Simulation summary

MoRu2Ni2 (I4mm), +4.5% shear strain between [001] and [110] by vdW-DF3-opt2 -> DOS near E_F (about ±0.2 eV) 1.201 states/eV per atom